First-principles data

half-Heusler LiCdP was studied in BLYP, where its formation energy equals -0.54 eV/atom.
Ba2 O4 Pt1 [I4/mmm] was studied in r²SCAN, where its formation energy equals -2.02 eV/atom.
Within r²SCAN, a (100)-oriented surface of Ca1 Ni4 P2 [P42/mnm] (nonmagnetic calculation) is found to have a work function of 2.71 eV.
Zn1 Zr5 [P4/mmm] was studied in GGA-PBEsol, where its bulk modulus equals 100 GPa.
N on O's site in normal spinel Mg2TiO4 [Fd-3m] was studied in HSE, where its transition level above valence band (+1/0) equals 1.87 eV, its transition level below conduction band (+1/0) equals 4.43 eV, its transition level above valence band (0/-1) equals 2.77 eV and its transition level below conduction band (0/-1) equals 3.53 eV.
silicon dioxide (SiO2) [C2221] was studied in r²SCAN (remark: signs depend on the cell's orientation), where its second-harmonic coefficient (d14) equals -0.17 pm/V.
Holes in Bi4 In2 S9 [P-3c1] was studied in r2SCAN with spin–orbit coupling (remark: The undoped crystal's own electrons and holes change the coefficient by 10 μV/K or more up to 10¹⁸ per cm³ at 600 K and up to 10¹⁹ at 900 K, and the second set's often at heavier doping and lower temperature too. Those values hang on the gap, and on giving electrons and holes the same relaxation time. r2SCAN usually makes a gap too narrow. HSE06 gives these bands a gap of 0.86 eV), where its Seebeck coefficient at 300 K (doping 1e+18 per cm³) equals 447 μV/K, its Seebeck coefficient at 300 K (doping 1e+19 per cm³) equals 255 μV/K, its Seebeck coefficient at 300 K (doping 1e+20 per cm³) equals 100 μV/K and its Seebeck coefficient at 300 K (doping 1e+21 per cm³) equals 20 μV/K.
Within r²SCAN, Al8 Ir2 Ti1 [Immm] is found to have a field gradient Vzz (Ti) of -3.18 ×10²¹ V/m², a field gradient's asymmetry (Ti) of 0.80, a quadrupole coupling size (Ti) of 19.0 MHz and a highest NQR line (Ti) of 3.79 MHz.
Within MACE-MPA-0 (machine-learned potential), Fe1 La2 Sn1 [Pnma] (remark: doubtful: it relaxed to a cell whose proportions differ from the given one's by over 8%) is found to have a bulk modulus of 41 GPa.
Within r²SCAN, CrFe4Pd15 [P4/mmm] is found to have a nearest neighbours (Fe–Pd) of 2.69 Å, a nearest neighbours (Pd–Pd) of 2.71 Å and a nearest neighbours (Cr–Pd) of 2.74 Å.
Within r2SCAN+rVV10, Fm-3m ZrC(100) on I41md TaAs(001) is found to have a shortest distance across of 2.09 Å and a contact potential of -0.0484 eV.
Within r²SCAN, Mn5 Si1 [Cmmm] is found to have a resistivity times mean free path along worst axis of 23.5 ×10⁻¹⁶ Ω m² and a spin polarisation of current of -6 %.